Simulation summary

We ran PET-MAD-S 1.6 (machine-learned potential) on K3ZnF6 (space group P-1) (+3% biaxial strain in the (001) plane) and found that its lowest zone-center optical phonon frequency (negative if imaginary) is 26.94 cm-1.

When LaCuGe3 (space group I4mm) is calculated with HSE06 hybrid DFT, the lowest zone-center optical phonon frequency (negative if imaginary) is 76.32 cm-1.

We ran r2SCAN meta-GGA on CdHgZn2Te4 (space group Amm2) and found that its lowest zone-center optical phonon frequency (negative if imaginary) is 23.55 cm-1, its average lattice thermal conductivity at 300 K is 2.460 W/(m·K) and its isotopically pure lattice thermal conductivity κ_pure at 300 K, averaged over x, y and z is 2.493 W/(m·K).

When BaCdGa (space group P63/mmc) is calculated with r2SCAN meta-GGA, the lowest zone-center optical phonon frequency (negative if imaginary) is 39.46 cm-1.

We ran SevenNet-l3i5 (machine-learned potential) on SrCa2P2 (space group P-3m1) and found that its lowest zone-center optical phonon frequency (negative if imaginary) is 98.93 cm-1.

We ran optB88-vdW on Li3PTeSe3 (space group Cm) and found that its lowest zone-center optical phonon frequency (negative if imaginary) is 32.87 cm-1.

We ran HSE06 hybrid DFT on CaCo2SiP (space group I4mm) and found that its lowest zone-center optical phonon frequency (negative if imaginary) is 221.0 cm-1.

When SnSiO3 (space group P2/c) is calculated with r2SCAN meta-GGA, the lowest zone-center optical phonon frequency (negative if imaginary) is 34.11 cm-1.